Compound; Functional; Unit cell volume (2 atoms) [Å³]; Volume per atom [Å³]
B2 YAg; DFT-r2SCAN; 47.62; 23.81